We ran r2SCAN, quasi-harmonic to first order, at constant pressure, with the electrons' part, if any on Ca6 O8 Zr1 (Fm-3m, no. 225) and found that its r2SCAN isobaric heat capacity at 300 K is 314 J/(mol K).
When Ba1 F1 Sb1 Zn1 (P4/nmm, no. 129) is calculated with r2SCAN+rVV10, quasi-harmonic to first order, at constant pressure, with the electrons' part, if any, the r2SCAN isobaric heat capacity at 300 K is 97.6 J/(mol K).